DFT results

| crystal | symmetry | functional | result |
|---|---|---|---|
| TaMoBC | Cmcm | r2SCAN | unit cell volume 171.5 Å³; number of atoms in the cell 16 |
| tetragonal manganese orthosilicate | I-42d | r2SCAN | unit cell volume 342.4 Å³; number of formula units Z 4 |
| tetragonal SrZnCl4 | I4_1/a | PBEsol+D3(BJ) | unit cell volume (Z = 4) 572.4 Å³ |
| orthorhombic ScIrO3 | Pnma | r2SCAN | unit cell volume (Z = 4) 210.4 Å³ |
| orthorhombic W2B2C | Imm2 | N12 | unit cell volume (10 atoms) 94.73 Å³ |
| Ga2Se2Te | R-3m | r2SCAN+rVV10 | unit cell volume (hexagonal axes, 15 atoms) 353.6 Å³ |
| monoclinic TlAlI4 | P2_1 | PBE | unit cell volume (12 atoms) 634.0 Å³ |
| tetragonal Sc2SiSe | P4/mmm | PET-OMat-S (machine-learned potential) | unit cell volume (Z = 1) 81.86 Å³; volume per atom 20.46 Å³ |
| monoclinic BiGaTe3 | C2/m | r2SCAN | unit cell volume (20 atoms) 622.0 Å³; volume per atom 31.10 Å³ |
| monoclinic AgMoO2(PO4) | P2_1/c | r2SCAN | unit cell volume 914.4 Å³; number of atoms in the cell 72; volume per atom 12.70 Å³ |
| Mn3CoSi6 | P-4c2 | r2SCAN | unit cell volume 241.6 Å³; number of atoms in the cell 20; volume per atom 12.08 Å³ |
| orthorhombic BiMoO4 | Pnna | r2SCAN+rVV10 | unit cell volume 319.4 Å³; number of formula units Z 4; volume per atom 13.31 Å³ |